La₄O₄TeS [Cmmm], +1.6% biaxial strain in the (100) plane; r²SCAN+D4; energy relative to the unstrained structure: 4.849 meV atom⁻¹; mean biaxial stress (tension positive): 2.256 GPa
scheelite SrWO4 [I41/a], -2.4% biaxial strain in the (110) plane; PET-OMAD-S (machine-learned potential); energy relative to the unstrained structure: 5.980 meV atom⁻¹; mean biaxial stress (tension positive): -2.503 GPa